DFT results

ZrMoO4 in I41/amd, (110) surface, 8.8 Å film by TM => largest on-site spin moment 1.706 Bohr magnetons